Within DFT-r2SCAN, Ca3Ni7Si2 (R-3m) is found to have a C11 of 166 GPa, a C12 of 65.5 GPa, a C13 of 77.0 GPa, a C33 of 210 GPa, a C44 of 53.4 GPa and a C14 of 13.1 GPa.

Within DFT-r2SCAN, monoclinic AgAsOSe (P2₁) is found to have a C44 of 8.7 GPa, a C55 of 12.0 GPa, a C66 of 8.5 GPa, a C15 of 3.2 GPa, a C25 of 4.8 GPa and a C35 of 5.5 GPa.